According to r2SCAN+rVV10, the (02-21) trigonal PtAgBi2 surface (P-3m1, no. 164) has a work function of 4.26 eV.

According to r2SCAN, hexagonal Sr2Au6Si3 (P-62m, no. 189) (remark: metallic, and in good metals electrons carry most of the heat) has a K/G of 3.10, a longitudinal sound velocity of 3.37 km/s, a sound velocity vT (shear mode) of 1.60 km/s, a mean sound velocity vm of 1.80 km/s, a Debye temperature TD of 195 K and a minimum lattice thermal conductivity of 0.48 W/m·K.

According to r2SCAN+rVV10, tetragonal MgZnSe2 (I-42d, no. 122) has a calculated direct band gap of 2.58 eV.

At the r2SCAN level, Li5OsO5 (C2/m) shows a formation energy relative to the convex hull of 0.0 meV atom⁻¹, a cohesive energy of 4.61 eV/atom, a theoretical density of 4.94 g/cm^3 and a formation energy with SOC of -1.866 eV/atom.